Simulation summary

DFT (r2SCAN) predicts that CaLaS2 (P4/mmm) has an energy above the ground-state hull of 52 meV/atom, an E_coh of 5.38 eV/atom, a density of states at the Fermi level of 0.31 per eV per atom, a γ_band of 2.92 mJ/(mol K²) and a volumetric mass density of 4.12 g cm⁻³. DFT (r2SCAN) gives Ca4In5Sn2 (P2/m) an energy above the ground-state hull of 146 meV/atom, an E_coh of 2.91 eV/atom, a density of states at the Fermi level of 0.50 per eV per atom, a γ_band of 13.0 mJ/(mol K²), a volumetric mass density of 5.37 g cm⁻³ and a formation energy per atom including spin-orbit coupling of -0.473 eV/atom. PET-MAD, harmonic, on a structure that the potential relaxed and DFT didn't predicts that Zn2AuSbO6 (Pbam) has an upper-to-lower edge frequency ratio of the lowest phonon band gap (machine-learning potential, 1 if no gap) of 1.07, a zero-point energy from a machine-learned potential of 64.8 meV/atom and a harmonic lattice entropy at 298 K from ML force field phonons of 213 J/(mol K). DFT (r2SCAN) predicts that Zn11Ga17Al (Cm) has an energy above the ground-state hull of 100 meV/atom, an E_coh of 2.25 eV/atom, a density of states at the Fermi level of 0.30 per eV per atom, a γ_band of 20.6 mJ/(mol K²) and a volumetric mass density of 6.61 g cm⁻³. DFT (r2SCAN) predicts that MgAg6In (P4/mmm) has an energy above the ground-state hull of 4 meV/atom, an E_coh of 2.75 eV/atom, a density of states at the Fermi level of 0.26 per eV per atom, a γ_band of 4.88 mJ/(mol K²) and a volumetric mass density of 9.12 g cm⁻³. PBEsol+DMFT gives MgZrRhZn (F-43m) a γ of 6.640 mJ/(mol K²). PBEsol+DMFT gives Sc3AgRh2Ge3 (Amm2) a γ of 10.719 mJ/(mol K²). PBEsol+DMFT gives MnGaAl3 (Imma) ((001) in-plane biaxial strain of +1.5%, no out-of-plane cell relaxation) a γ of 12.325 mJ/(mol K²). DFT (r2SCAN) gives CaAgSn2 (P4/mmm) an energy above the ground-state hull of 114 meV/atom, an E_coh of 3.18 eV/atom, a density of states at the Fermi level of 0.40 per eV per atom, a γ_band of 3.76 mJ/(mol K²), a volumetric mass density of 6.64 g cm⁻³ and a formation energy per atom including spin-orbit coupling of -0.308 eV/atom. PBEsol+DMFT gives Fe2MnGeN (I4/mcm) a γ of 24.395 mJ/(mol K²). r2SCAN+U gives La2AlVO6 (P2_1/c) a vibrational entropy at 50 K of 12 J/(mol K), a vibrational entropy at 100 K of 47 J/(mol K), a vibrational entropy at 200 K of 126 J/(mol K), a vibrational entropy at 298 K of 195 J/(mol K), a vibrational entropy at 600 K of 346 J/(mol K) and a vibrational entropy at 1000 K of 468 J/(mol K). r2SCAN+rVV10 gives SrCaTe2 (P4/mmm) a vibrational entropy at 50 K of 26.8 J/(mol K), a vibrational entropy at 100 K of 72.8 J/(mol K), a vibrational entropy at 200 K of 134.0 J/(mol K), a vibrational entropy at 298 K of 172.4 J/(mol K), a vibrational entropy at 600 K of 241.2 J/(mol K) and a vibrational entropy at 1000 K of 292.0 J/(mol K).